{"compound": "Zr3S5Te", "space_group": "P3m1, no. 156", "method": "rVV10", "formation energy [eV per atom]": -1.55}
{"compound": "Mg5HgO6", "space_group": "C2/m", "method": "LDA", "volume [Å³ per atom]": 10.2}
{"compound": "NbNi6Al", "space_group": "P-6m2, no. 187", "method": "r²SCAN", "elastic constant (C11) [GPa]": 360, "elastic constant (C12) [GPa]": 164, "elastic constant (C13) [GPa]": 126, "elastic constant (C33) [GPa]": 407, "elastic constant (C44) [GPa]": 65.2}
{"compound": "Zn2Ga2O5", "space_group": "R3m, no. 160", "system": "(10-10) in-plane biaxial strain of -1.5%", "method": "GGA-PBEsol", "lowest optical phonon at the zone centre (negative if imaginary) [cm⁻¹]": 60.66}
{"compound": "TiNbCo2Si4", "space_group": "P-4m2, no. 115", "method": "GGA-PBEsol", "lowest optical phonon at the zone centre (negative if imaginary) [cm⁻¹]": -130.9}
{"compound": "YAu2In3", "space_group": "Pmc21", "method": "r²SCAN", "states at the Fermi level per eV per atom of its element (Y 4d)": 0.65, "states at the Fermi level per eV per atom of its element (Au 5d)": 0.067, "states at the Fermi level per eV per atom of its element (In 5s)": 0.075, "states at the Fermi level per eV per atom of its element (In 5p)": 0.29}
{"compound": "Ho3Rh9Sn3Si2", "space_group": "P-62m", "method": "r²SCAN", "interband ε2 (0.5 eV)": 55, "interband ε2 (0.75 eV)": 38, "interband ε2 (1 eV)": 45, "interband ε2 (1.25 eV)": 37, "interband ε2 (1.5 eV)": 25, "interband ε2 (2 eV)": 20}
{"compound": "Ba3TiAs3", "space_group": "Cmce, no. 64", "method": "r2SCAN+rVV10", "mean Bader charge (Ba) [e]": 1.28, "mean Bader charge (Ti) [e]": 1.34, "mean Bader charge (As) [e]": -1.73}
{"compound": "TlSmS2", "space_group": "R-3m, no. 166", "method": "r2SCAN+rVV10", "mean Bader basin volume (Tl) [Å³]": 29.9, "mean Bader basin volume (Sm) [Å³]": 17.8, "mean Bader basin volume (S) [Å³]": 29.8}
{"compound": "Zn2P3Cl", "space_group": "C2/c, no. 15", "method": "r2SCAN shifted to the HSE06 gap", "theoretical onset above band gap [eV]": 0.55, "onset of direct absorption at 10 per μm [eV]": 3.45, "direct absorption at 589 nm [per μm]": 0.00, "efficiency of an ideal solar cell 0.5 μm thick by direct absorption [%]": 4.4}
{"compound": "VNiPd14", "space_group": "P4/mmm", "method": "r²SCAN", "states at the Fermi level per eV per atom of its element (V 3d)": 1.49, "states at the Fermi level per eV per atom of its element (Ni 3d)": 1.28, "states at the Fermi level per eV per atom of its element (Pd 4d)": 0.98}
{"compound": "Ba3Ti2O6", "space_group": "I4/mmm, no. 139", "method": "r2SCAN+U", "plasma frequency [eV]": 1.88, "rms Fermi velocity [×10⁵ m/s]": 3.86, "resistivity times mean free path [×10⁻¹⁶ Ω m²]": 54.4, "lowest plasma frequency [eV]": 0.06, "highest plasma frequency [eV]": 2.30, "resistivity times mean free path along best axis [×10⁻¹⁶ Ω m²]": 36.3}